First-principles data

BiRh (Pnma, No. 62) was studied in DFT (r2SCAN), where its wavelength of the dip in R(λ) equals 460 nm and its reflectivity at the dip wavelength equals 47 %.

TbGa2 (P6/mmm) was studied in DFT (r2SCAN), where its wavelength of the dip in R(λ) equals 430 nm and its reflectivity at the dip wavelength equals 43 %.

Within DFT (r2SCAN), PdIrV₂ (P4/mmm, No. 123) is found to have a wavelength of the dip in R(λ) of 480 nm and a reflectivity at the dip wavelength of 57 %.

Within DFT (r2SCAN), Au₃PdCa₂ (Pmm2, No. 25) is found to have a wavelength of the dip in R(λ) of 500 nm and a reflectivity at the dip wavelength of 39 %.

AuPdCa₂N (P4/mmm, No. 123) was studied in DFT (r2SCAN), where its wavelength of the dip in R(λ) equals 450 nm and its reflectivity at the dip wavelength equals 40 %.

Rh₅TiHf₄ (P4/mmm, No. 123) was studied in DFT (r2SCAN), where its wavelength of the dip in R(λ) equals 510 nm and its reflectivity at the dip wavelength equals 32 %.

NiYP (P6₃/mmc, No. 194) was studied in DFT (r2SCAN), where its wavelength of the dip in R(λ) equals 410 nm and its reflectivity at the dip wavelength equals 27 %.

PbCe₂H₂ (I4/mmm, No. 139) was studied in DFT (r2SCAN), where its wavelength of the dip in R(λ) equals 660 nm and its reflectivity at the dip wavelength equals 46 %.

Within DFT (r2SCAN), Mn₂Ti₃Zr (P4/mmm, No. 123) is found to have a wavelength of the dip in R(λ) of 450 nm and a reflectivity at the dip wavelength of 53 %.

Within DFT (r2SCAN), Al₃RhSc₃Ge₂ (P6̄2m, No. 189) is found to have a wavelength of the dip in R(λ) of 420 nm and a reflectivity at the dip wavelength of 47 %.

AgPd₂NiSc₄ (R3̄m, No. 166) was studied in DFT (r2SCAN), where its wavelength of the dip in R(λ) equals 450 nm and its reflectivity at the dip wavelength equals 28 %.

Within DFT (r2SCAN), Al₈Au₄LaSi (P4mm, No. 99) is found to have a wavelength of the dip in R(λ) of 580 nm and a reflectivity at the dip wavelength of 42 %.

AuZn5Ga2 (Cm) was studied in DFT (r2SCAN), where its wavelength of the dip in R(λ) equals 600 nm and its reflectivity at the dip wavelength equals 68 %.

LiRhZnSn (F-43m) was studied in DFT (r2SCAN), where its wavelength of the dip in R(λ) equals 620 nm and its reflectivity at the dip wavelength equals 37 %.

Y₄SbTe₂Se (P2/m, No. 10) was studied in r2SCAN+rVV10, where its wavelength of the dip in R(λ) equals 570 nm and its reflectivity at the dip wavelength equals 22 %.

SnY₂Se (R3̄m, No. 166) was studied in r2SCAN+rVV10, where its wavelength of the dip in R(λ) equals 740 nm and its reflectivity at the dip wavelength equals 36 %.

Within r2SCAN+rVV10, TlRb₂TeSe (P2₁/m, No. 11) is found to have a wavelength of the dip in R(λ) of 670 nm and a reflectivity at the dip wavelength of 15 %.

CrB-type SrGe (Cmcm, No. 63) was studied in DFT (r2SCAN), where its wavelength of the dip in R(λ) equals 470 nm and its reflectivity at the dip wavelength equals 40 %.

GaMn₂Ti₅ (I4/mmm, No. 139) was studied in DFT (r2SCAN), where its wavelength of the dip in R(λ) equals 430 nm and its reflectivity at the dip wavelength equals 52 %.

Within DFT (r2SCAN), Sn₃NiLa₂ (Cm, No. 8) is found to have a wavelength of the dip in R(λ) of 450 nm and a reflectivity at the dip wavelength of 48 %.

La₂SI₂ (R3̄m, No. 166) was studied in r2SCAN+rVV10, where its wavelength of the dip in R(λ) equals 510 nm and its reflectivity at the dip wavelength equals 10 %.

Within DFT (r2SCAN), SnPt₉Zr₂ (P4/mmm, No. 123) is found to have a wavelength of the dip in R(λ) of 530 nm and a reflectivity at the dip wavelength of 57 %.

A15 Nb3Al (Pm-3n) was studied in DFT (r2SCAN), where its wavelength of the dip in R(λ) equals 480 nm and its reflectivity at the dip wavelength equals 52 %.

Within DFT (r2SCAN), SrRuPdAs2 (I-4m2) is found to have a wavelength of the dip in R(λ) of 420 nm and a reflectivity at the dip wavelength of 34 %.

Within DFT (r2SCAN), Mg₂₃Pr₆C (Fm3̄m, No. 225) is found to have a wavelength of the dip in R(λ) of 700 nm and a reflectivity at the dip wavelength of 62 %.

Within DFT (r2SCAN), Sc3PdC4 (Immm) is found to have a wavelength of the dip in R(λ) of 430 nm and a reflectivity at the dip wavelength of 33 %.

Within DFT (r2SCAN), InTi₄C₂Sb (P6̄m2, No. 187) is found to have a wavelength of the dip in R(λ) of 420 nm and a reflectivity at the dip wavelength of 38 %.

Within r2SCAN+U, Ni₄Cu₃AgO₁₂ (Im3̄, No. 204) is found to have a wavelength of the dip in R(λ) of 480 nm and a reflectivity at the dip wavelength of 25 %.

Within DFT (r2SCAN), Co₄Fe₃Ti (Pmmm, No. 47) is found to have a wavelength of the dip in R(λ) of 480 nm and a reflectivity at the dip wavelength of 55 %.

Within r2SCAN+rVV10, TiSeS (R3m, No. 160) is found to have a wavelength of the dip in R(λ) of 470 nm and a reflectivity at the dip wavelength of 24 %.

YLaSr₂S₄ (P2/m, No. 10) was studied in r2SCAN+rVV10, where its wavelength of the dip in R(λ) equals 470 nm and its reflectivity at the dip wavelength equals 6 %.

BiGa₄In (P6/mmm, No. 191) was studied in DFT (r2SCAN), where its wavelength of the dip in R(λ) equals 460 nm and its reflectivity at the dip wavelength equals 77 %.